When Ag<sub>5</sub>F<sub>6</sub> (space group C2/m) is calculated with DFT (r2SCAN), the bare plasma frequency ω<sub>pl</sub> is 1.72 eV, the square root of the mean-square Fermi velocity is 2.40 ×10⁵ m/s, the resistivity–mean free path product (ρλ) is 41.3 ×10⁻¹⁶ Ω m², the lowest plasma frequency ω<sub>p</sub> is 0.25 eV, the maximum Drude plasma frequency is 2.56 eV and the ρλ product along the best axis is 18.8 ×10⁻¹⁶ Ω m².